First-principles data

Within r²SCAN+U, rhombohedral Na<sub>3</sub>FeS<sub>3</sub>O<sub>12</sub> in R-3, no. 148 is found to have a second-order elastic constant C<sub>11</sub> of 71.1 GPa, a second-order elastic constant C<sub>12</sub> of 27.0 GPa, a second-order elastic constant C<sub>13</sub> of 29.1 GPa, a second-order elastic constant C<sub>33</sub> of 101 GPa, a second-order elastic constant C<sub>44</sub> of 16.0 GPa and a second-order elastic constant C<sub>14</sub> of -5.9 GPa.
Within r2SCAN, ScPtSi3 in P2/m is found to have a second-order elastic constant C<sub>11</sub> of 224 GPa, a second-order elastic constant C<sub>12</sub> of 78.7 GPa, a second-order elastic constant C<sub>13</sub> of 117 GPa, a second-order elastic constant C<sub>22</sub> of 156 GPa, a second-order elastic constant C<sub>23</sub> of 90.0 GPa and a second-order elastic constant C<sub>33</sub> of 303 GPa.
Within r²SCAN+rVV10, monoclinic AsN in Cm, no. 8 is found to have a second-order elastic constant C<sub>44</sub> of 1.6 GPa, a second-order elastic constant C<sub>55</sub> of 2.7 GPa, a second-order elastic constant C<sub>66</sub> of 30.1 GPa, a second-order elastic constant C<sub>15</sub> of 0.3 GPa, a second-order elastic constant C<sub>25</sub> of -0.5 GPa and a second-order elastic constant C<sub>35</sub> of 0.2 GPa.
Within r2SCAN, cubic InAgRhMg in F-43m, no. 216 is found to have a second-order elastic constant C<sub>11</sub> of 130 GPa, a second-order elastic constant C<sub>12</sub> of 109 GPa and a second-order elastic constant C<sub>44</sub> of 68.9 GPa.